Simulation summary

- AlAgTeSe (space group I2₁2₁2₁, #24): r2SCAN+rVV10 volume of the unit cell 434.6 Å³, number of atoms in the cell 16
- Pd₅ScAs (space group P4/mmm, #123): DFT-r2SCAN volume of the unit cell 112.1 Å³, number of atoms in the cell 7